Ge$_{2}$ZrSiO$_{6}$ (Pmm2, #25)
functional: PET-OMat-S (machine-learned potential)
cell volume (10 atoms): 128.1 Å³
volume per atom: 12.81 Å³

SrHN (Cmcm)
functional: optB88-vdW
volume of the unit cell: 178.3 Å³
number of atoms in the cell: 12
volume per atom: 14.86 Å³

W$_{2}$CoC$_{2}$ (P4/mbm, #127)
functional: GGA-PBE
cell volume: 102.1 Å³
number of atoms in the cell: 10

HfSi$_{2}$N$_{4}$ (Cc, #9)
functional: GGA-PBE
unit cell volume: 302.4 Å³
number of atoms in the cell: 28

HfTaNb (I4mm, #107)
functional: r²SCAN
cell volume: 116.6 Å³
number of formula units Z: 2

KCu$_{6}$O$_{8}$ (C2/m, #12)
functional: r2SCAN+U+rVV10
cell volume V: 391.5 Å³
number of atoms in the cell: 30

Cs2CaGeBr6 (Fm-3m)
functional: r2SCAN+rVV10
unit-cell volume (40 atoms): 1401 Å³
volume per atom: 35.02 Å³

C15 TaBe$_{2}$
functional: AM05
cell volume V (Z = 8): 272.0 Å³

Mg$_{2}$HgZnSe$_{4}$ (I$\bar{4}$2m, #121)
functional: HISS+SOC
unit cell volume: 412.4 Å³
number of formula units Z: 2

InSbGaAl2As5 (Cm)
functional: GGA-PBEsol
volume of the conventional unit cell: 502.0 Å³
number of atoms in the cell: 20
volume per atom: 25.10 Å³

ScGaO$_{3}$ (R32, #155)
functional: GGA-PBEsol
cell volume V (hexagonal axes, 30 atoms): 318.2 Å³

MgSn$_{2}$GeO$_{4}$ (Cm, #8)
functional: rev-vdW-DF2
unit cell volume: 271.8 Å³
number of atoms in the cell: 16

AgCu (P4/mmm, #123)
functional: EAM (force field)
unit cell volume (Z = 1): 29.82 Å³
volume per atom: 14.91 Å³

ZrRuNiZn (F$\bar{4}$3m, #216)
functional: HSE
cell volume V: 234.1 Å³
number of formula units Z: 4

Cd₄Hg₂SeSTe₄ (C222)
functional: GAM
unit cell volume (24 atoms): 852.4 Å³

SbI$_{3}$ (P$\bar{3}$1m, #162)
functional: r2SCAN+rVV10
volume of the conventional unit cell (Z = 2): 330.2 Å³